Computed values

CdMnO₄Sn (Imma), temperature: 300, mass of: Mn, mass: 112.4; Boltzmann equation in r²SCAN+U, with Mn's mass set to 112.4 (remark: without scattering by electrons or spins); lattice thermal conductivity along the b axis at 300 K (BTE, r2SCAN+U) with the atomic mass of one element modified 10.42 W/mK; c-axis lattice thermal conductivity at 300 K from the Boltzmann transport equation in r2SCAN+U with the atomic mass of one element modified 7.93 W/mK